Calculated properties

With PET-OMat-S (machine-learned potential), we obtain for Ag7In (space group Fm-3m) an atomic volume of 18.4 Å³ per atom. Calculations on the Fe-Rh compound Fe₄Rh (space group R3̄m) with r2SCAN yield a DOS at the Fermi level of 0.38 per eV per atom. Calculations on the Mg-Hf-Bi compound Mg₁₄HfBi (space group P6̄m2) with r2SCAN yield a number of electrons per f.u. not assigned to any atom of 0.23. Calculations on Zr2Fe7 (space group C2/m) with r2SCAN yield a principal component of the electric field gradient at the zirconium site of 5.11 ×10²¹ V/m², an EFG asymmetry parameter η at the Zr site of 0.12, a Zr quadrupolar coupling constant C_Q (absolute value) of 21.7 MHz and a Zr NQR frequency ν_NQR (highest line) of 6.50 MHz. Calculations on the (001) facet of Fe₃AlSi₂ (iron aluminum silicide) (space group P4/mmm) (top layer a half-occupied layer of Si, then Fe) with r2SCAN yield a work function of 4.69 eV. Calculations on Sr₂UMgO₆ (strontium uranium magnesium oxide) (space group Fm3̄m) with CHGNet 0.3.0 (machine-learned potential) yield a bulk modulus of 117 GPa. Calculations on the Nb-Ta-Mo compound NbTaMo₄ (space group Cmmm) (shear strain of +4.5% between the [100] and [001] directions) with HISS yield a calculated band gap of 0.00 eV. Calculations on Te-site S (S_Te) in Na₃TeF (space group Pm3̄m) (1 of 8 replaced) with HSE06 yield a calculated largest spacing between adjacent energy levels near the Fermi level of 3.159 eV and a calculated energy gap between occupied and unoccupied states of 3.159 eV. With r2SCAN, we obtain for Y2Zn5In (space group Cmcm) a principal component of the electric field gradient at the indium site of -0.58 ×10²¹ V/m², an EFG asymmetry parameter η at the In site of 0.58, an In quadrupolar coupling constant C_Q (absolute value) of 10.9 MHz and an In NQR frequency ν_NQR (highest line) of 1.77 MHz. With r2SCAN+U, we obtain for V4O5F7 (space group P1) an antiferromagnetic ordering temperature of 89 K, a mean-field critical temperature of 241 K, a paramagnetic Curie temperature θ_p of 151 K, a bandwidth of the spin-wave dispersion of 229 meV, a highest magnon speed of 4.5 km s⁻¹ and a velocity of the slowest spin waves of 2.0 km s⁻¹. Calculations on the Ca-Ag-Ga compound CaAg₄Ga₂ (space group P4₂/mnm) with r2SCAN yield an average volume of calcium atoms by Bader partitioning of 14.9 Å3, an average volume of silver atoms by Bader partitioning of 20.7 Å3 and an average volume of gallium atoms by Bader partitioning of 18.9 Å3. With r2SCAN+rVV10, we obtain for TlCeCuSe₃ (thallium cerium copper selenide) (space group Cmcm) a conduction-band effective mass of 33.00 m_e.